Calculated properties

| formula | symmetry | case | method | remark | result |
|---|---|---|---|---|---|
| tetragonal La-Mg-Pt-Zn compound La2MgPt3Zn4 | P-4m2, No. 115 | - | r2SCAN meta-GGA | metallic, and in good metals electrons carry most of the heat | bulk over shear modulus 3.60; longitudinal sound speed 3.73 km/s; transverse sound speed 1.68 km/s; mean sound speed 1.89 km/s; Debye temperature 209 K; minimum lattice thermal conductivity 0.54 W/(m K) |
| tetragonal zirconium niobium germanide (Zr2NbGe) | P4/mmm, No. 123 | - | r2SCAN meta-GGA | - | plasma frequency 3.84 eV; rms Fermi velocity 3.60 ×10⁵ m/s; resistivity times mean free path 13.0 ×10⁻¹⁶ Ω m²; lowest plasma frequency 3.24 eV; highest plasma frequency 4.10 eV; resistivity times mean free path along best axis 11.2 ×10⁻¹⁶ Ω m² |
| Cm2SBr4 | C2/c | - | r2SCAN+rVV10 | - | calculated band gap 2.92 eV |
| tetragonal strontium nickel copper nitride (Sr2NiCuN) | P4/mmm, No. 123 | - | r2SCAN meta-GGA | - | site moments (Ni) 0.36 μB; site moments (N) 0.13 μB |
| Pm-3m VIr3(100)/Fm-3m HoAs(100) interface | - | - | r2SCAN+rVV10 | - | work of separation 2.94 J/m²; shortest distance across 2.54 Å; contact potential 1.27 eV |
| K4P2S6·4H2O | P21/c | (010) surface, ending in K over KS | r2SCAN meta-GGA | - | filled surface states above valence top 0.19 eV; tensile surface stress averaged over directions 0.1 N/m |
| monoclinic potassium lithium manganese oxide (K2LiMnO4) | C2/m, No. 12 | at 300 K | r2SCAN+U | - | lattice thermal conductivity (a) 1.6 W/(m K); lattice thermal conductivity (b) 1.3 W/(m K); lattice thermal conductivity (c) 1.2 W/(m K) |
| tetragonal Ti-In compound Ti5In4 | I4/mmm, No. 139 | - | r2SCAN meta-GGA | - | resistivity times mean free path along worst axis 84.8 ×10⁻¹⁶ Ω m² |
| monoclinic Fe-Sn compound Fe5Sn | C2/m, No. 12 | - | r2SCAN meta-GGA | - | magnetisation 1.92 T; spin polarisation at Fermi level -28 % |
| luzonite-type Ga3InP4 | - | phosphorus antisite on the gallium site (PGa) | r2SCAN with HSE06 band edges | - | unpaired electrons (charge +2) 0.00; unpaired electrons (charge +1) 1; unpaired electrons (charge 0) 0.00; unpaired electrons (charge -1) 1; unpaired electrons (charge -2) 0.00 |
| tetragonal calcium cadmium fluoride (CaCd2F6) | P4_2/mnm, No. 136 | - | r2SCAN meta-GGA | - | electron mass (in the ab plane) 0.55 m_e; electron mass (along c) 0.52 m_e |
| Pt5S2Se4Te4 | P3m1 | - | DFT-LDA | - | density of states within about 0.4 eV of the Fermi level 0.345 states/eV per atom |